Simulation summary

crystal; symmetry; functional; B_0 [GPa]
AgPO3; C2/c; r2SCAN meta-GGA; 27